Computed values

According to r2SCAN, CaSrHf2O6 (calcium strontium hafnium oxide) (#25) has a cell volume V of 139.3 Å³ and a number of formula units Z of 1. At the HSE06+D3 level, EuCd2P2 (europium cadmium phosphide) (#164) shows a cell volume V (5 atoms) of 110.9 Å³. At the PBEsol level, MgP (I4/mmm) shows a cell volume V of 192.7 Å³ and a number of atoms in the cell of 8. According to PET-OMAD-S (machine-learned potential), GaB3N2P2 (#156) has a cell volume V of 81.15 Å³ and a number of formula units Z of 1.